Calculated properties

Within r²SCAN+rVV10, the (001) surface of Ba4BiS2 [Cmcm] is found to have a work function of 2.6 eV.